Simulation summary

Formula & Symmetry & Method & Volume per atom [Å^3/atom] \\
\hline
KPaO3 & Pm-3m & r2SCAN & 16.5 \\
VRhCoIr & Pmmm & PET-OMat-S (machine-learned potential) & 13.0 \\